Computed values

formula & symmetry & functional & lowest optical phonon frequency at Γ (imaginary shown as negative) [cm⁻¹] \\
\hline
Na$_{2}$ZnO$_{2}$ & I4/mmm & SevenNet-0 (machine-learned potential) & 82.94 \\
InAl$_{3}$BiAs$_{3}$ & Pm & r2SCAN meta-GGA & 41.99 \\